Within N12, CdMgSe$_{2}$ in Cm is found to have a conventional cell volume of 432.1 Å³, a number of formula units Z of 4 and a volume per atom of 27.01 Å³.
WLiO$_{3}$ in R3c was studied in r2SCAN, where its volume of the conventional unit cell (hexagonal axes, 30 atoms) equals 311.7 Å³.
HfSnMg$_{2}$O$_{6}$ in R3 was studied in PBEsol, where its cell volume (hexagonal axes, Z = 3) equals 342.2 Å³.
Within r2SCAN, B2 LuZn in Pm-3m is found to have a unit cell volume (Z = 1) of 41.72 Å³.
Within rev-vdW-DF2, Cu$_{2}$MgS$_{2}$ in P-3m1 is found to have a unit cell volume (5 atoms) of 78.31 Å³ and a volume per atom of 15.66 Å³.
magnesium hafnate in P4mm was studied in MACE-MPA-0+D3(BJ) (machine-learned potential), where its volume of the conventional unit cell (Z = 1) equals 69.38 Å³.
CaSr$_{2}$SbBr$_{2}$Cl in P4/mmm was studied in PET-OMAD-S (machine-learned potential), where its unit-cell volume equals 238.9 Å³, its number of formula units Z equals 1 and its volume per atom equals 34.13 Å³.
V$_{2}$TlK$_{5}$O$_{7}$ in Pc was studied in PBE+U, where its unit cell volume (Z = 2) equals 591.3 Å³.
Ag3Al in C2/m was studied in PET-OMAD-S (machine-learned potential), where its conventional cell volume (Z = 4) equals 258.9 Å³.
Mg$_{2}$OS in Cm was studied in PBEsol, where its unit cell volume equals 256.1 Å³, its number of formula units Z equals 4 and its volume per atom equals 16.01 Å³.
CoAl2Si2 in C2/m was studied in r2SCAN, where its unit cell volume (20 atoms) equals 278.3 Å³ and its volume per atom equals 13.92 Å³.
Within MACE-MPA-0 (machine-learned potential), Nb6PtAu in Pm-3 is found to have a unit cell volume of 141.4 Å³ and a number of formula units Z of 1.
ZnAg$_{2}$Br$_{4}$ in P-42m was studied in HSE06, where its unit cell volume equals 223.9 Å³ and its number of formula units Z equals 1.
GaCu$_{2}$Sr in R-3m was studied in r2SCAN, where its unit cell volume (hexagonal axes) equals 248.8 Å³ and its number of atoms in the cell equals 12.
WSnO4 in Pnna was studied in PBEsol, where its cell volume V equals 327.0 Å³ and its number of formula units Z equals 4.
Within PBEsol, TiO2 in P3221 is found to have a unit cell volume (9 atoms) of 177.3 Å³.